DFT results

Calculations on As3 La1 Mg3 (P63/mmc) with r2SCAN+rVV10 shifted to the HSE06 gap yield a refractive index at long wavelengths of 2.96, an electronic permittivity of 8.75, a refractive index at 589 nm of 3.74, a birefringence at long wavelengths of 0.029, a birefringence at 589 nm of 0.204 and an onset of direct absorption at 1 per μm of 2.00 eV.
With r2SCAN+U shifted to the HSE06 gap, we obtain for Co1 O6 Pb1 Pu1 (P-31c) a refractive index at long wavelengths of 2.55, an electronic permittivity of 6.52, a refractive index at 589 nm of 2.87, a birefringence at long wavelengths of 0.119, a birefringence at 589 nm of 0.107 and an onset of direct absorption at 1 per μm of 2.40 eV.
With r2SCAN shifted to the HSE06 gap, we obtain for Bi1 Mg3 N1 (Pm-3m) a refractive index at long wavelengths of 3.42, an electronic permittivity of 11.7, a refractive index at 589 nm of 3.98, an onset of direct absorption at 1 per μm of 1.48 eV, a calculated onset above band gap of 0.22 eV and an onset of direct absorption at 10 per μm of 1.92 eV.
Calculations on Rb3Bi2ScS6 (C2/m) with r2SCAN shifted to the HSE06 gap + SOC yield a refractive index at long wavelengths of 2.67, an electronic permittivity of 7.15, a refractive index at 589 nm of 3.16, a birefringence at long wavelengths of 0.332, a birefringence at 589 nm of 0.649 and an onset of direct absorption at 1 per μm of 2.31 eV.
With r2SCAN shifted to the HSE06 gap + SOC, we obtain for Bi3 Cl2 Li1 O4 (Amm2) a refractive index at long wavelengths of 2.21, an electronic permittivity of 4.90, a refractive index at 589 nm of 2.30, a birefringence at long wavelengths of 0.150, a birefringence at 589 nm of 0.173 and a Abbe number of 18.
With r2SCAN shifted to the HSE06 gap, we obtain for Au1 Cs2 F6 Rb1 (Fm-3m) a refractive index at long wavelengths of 1.59, an electronic permittivity of 2.52, a refractive index at 589 nm of 1.62, a Abbe number of 17, an onset of direct absorption at 1 per μm of 3.11 eV and a calculated onset above band gap of 0.00 eV.
Calculations on Nd10 S19 (P42/n) with r2SCAN shifted to the HSE06 gap yield a refractive index at long wavelengths of 2.76, an electronic permittivity of 7.62, a refractive index at 589 nm of 3.05, a birefringence at long wavelengths of 0.193, a birefringence at 589 nm of 0.302 and an onset of direct absorption at 1 per μm of 2.34 eV.
Calculations on Cr2 Na2 S6 Sb1 (C2/m) with r2SCAN shifted to the HSE06 gap yield a refractive index at long wavelengths of 2.72, an electronic permittivity of 7.41, a refractive index at 589 nm of 3.16, a birefringence at long wavelengths of 0.474, a birefringence at 589 nm of 0.834 and an onset of direct absorption at 1 per μm of 2.31 eV.
With r2SCAN+rVV10 shifted to the HSE06 gap, we obtain for SrTl2Po2 (R-3m) a refractive index at long wavelengths of 3.24, an electronic permittivity of 10.5, a refractive index at 589 nm of 4.20, a birefringence at long wavelengths of 0.176, a birefringence at 589 nm of 0.395 and an onset of direct absorption at 1 per μm of 1.99 eV.
Calculations on RbLa(CO3)2 (C2/c) with r2SCAN shifted to the HSE06 gap yield a refractive index at long wavelengths of 1.64, an electronic permittivity of 2.69, a refractive index at 589 nm of 1.66, a birefringence at long wavelengths of 0.116, a birefringence at 589 nm of 0.121 and a Abbe number of 56.
Calculations on Cl1 Mo1 S3 Se1 (P-1) with r2SCAN+rVV10 shifted to the HSE06 gap yield a refractive index at long wavelengths of 2.80, an electronic permittivity of 7.82, a refractive index at 589 nm of 3.11, a birefringence at long wavelengths of 0.401, a birefringence at 589 nm of 0.595 and an onset of direct absorption at 1 per μm of 2.50 eV.
With r2SCAN shifted to the HSE06 gap, we obtain for Bi1 Os1 Se1 (P21/c) a refractive index at long wavelengths of 4.29, an electronic permittivity of 18.4, a refractive index at 589 nm of 4.95, a birefringence at long wavelengths of 0.388, a birefringence at 589 nm of 0.917 and an onset of direct absorption at 1 per μm of 1.44 eV.
Calculations on O7 Pr4 Se3 Si2 (I41/amd) with r2SCAN shifted to the HSE06 gap yield a refractive index at long wavelengths of 2.27, an electronic permittivity of 5.15, a refractive index at 589 nm of 2.38, a birefringence at long wavelengths of 0.015, a birefringence at 589 nm of 0.014 and a Abbe number of 16.
With r2SCAN shifted to the HSE06 gap, we obtain for B2 Ba1 F2 O6 Zn3 (P-3) a refractive index at long wavelengths of 1.71, an electronic permittivity of 2.91, a refractive index at 589 nm of 1.72, a birefringence at long wavelengths of 0.053, a birefringence at 589 nm of 0.056 and a Abbe number of 66.
Calculations on TlMnPuBr6 (P-31c) with r2SCAN+U+rVV10 shifted to the HSE06 gap yield a refractive index at long wavelengths of 1.83, an electronic permittivity of 3.36, a refractive index at 589 nm of 1.87, a birefringence at long wavelengths of 0.028, a birefringence at 589 nm of 0.032 and a Abbe number of 34.
With r2SCAN+U shifted to the HSE06 gap, we obtain for Ba1 F8 Ni2 (C2) a refractive index at long wavelengths of 1.70, an electronic permittivity of 2.90, a refractive index at 589 nm of 1.78, a birefringence at long wavelengths of 0.128, a birefringence at 589 nm of 0.124 and a Abbe number of 8.7.
With r2SCAN shifted to the HSE06 gap, we obtain for C1 F1 O3 Rb3 (R-3c) a refractive index at long wavelengths of 1.52, an electronic permittivity of 2.32, a refractive index at 589 nm of 1.53, a birefringence at long wavelengths of 0.073, a birefringence at 589 nm of 0.077 and a Abbe number of 70.
With r2SCAN+U shifted to the HSE06 gap, we obtain for Ba1 K1 Mn1 O4 (Pnma) a refractive index at long wavelengths of 1.89, an electronic permittivity of 3.59, a refractive index at 589 nm of 1.95, a birefringence at long wavelengths of 0.011, a birefringence at 589 nm of 0.014 and a Abbe number of 21.
Calculations on chiolite-type Na5Cr3F14 with r2SCAN+U shifted to the HSE06 gap yield a refractive index at long wavelengths of 1.45, an electronic permittivity of 2.11, a refractive index at 589 nm of 1.46, a birefringence at long wavelengths of 0.014, a birefringence at 589 nm of 0.015 and a Abbe number of 68.
Calculations on F6 Mo1 Sn1 (P-1) with r2SCAN+U shifted to the HSE06 gap yield a refractive index at long wavelengths of 1.74, an electronic permittivity of 3.02, a refractive index at 589 nm of 1.82, a birefringence at long wavelengths of 0.076, a birefringence at 589 nm of 0.171 and an onset of direct absorption at 1 per μm of 2.27 eV.
Calculations on Br2 F3 Tl5 (C2/m) with r2SCAN+rVV10 shifted to the HSE06 gap yield a refractive index at long wavelengths of 2.22, an electronic permittivity of 4.94, a refractive index at 589 nm of 2.35, a birefringence at long wavelengths of 0.042, a birefringence at 589 nm of 0.048 and a Abbe number of 12.
With r2SCAN+U shifted to the HSE06 gap, we obtain for Ba1 Ca1 Co1 F6 (P-31c) a refractive index at long wavelengths of 1.45, an electronic permittivity of 2.11, a refractive index at 589 nm of 1.46, a birefringence at long wavelengths of 0.010, a birefringence at 589 nm of 0.010 and a Abbe number of 84.
With r2SCAN shifted to the HSE06 gap + SOC, we obtain for At3 Ir1 (C2/m) a refractive index at long wavelengths of 3.28, an electronic permittivity of 10.8, a refractive index at 589 nm of 3.15, a birefringence at long wavelengths of 0.224, a birefringence at 589 nm of 0.348 and an onset of direct absorption at 1 per μm of 1.30 eV.
Calculations on C9H14CdN3NaO10 (P-1) with r2SCAN+rVV10 shifted to the HSE06 gap yield a refractive index at long wavelengths of 1.63, an electronic permittivity of 2.67, a refractive index at 589 nm of 1.65, a birefringence at long wavelengths of 0.124, a birefringence at 589 nm of 0.134 and a Abbe number of 48.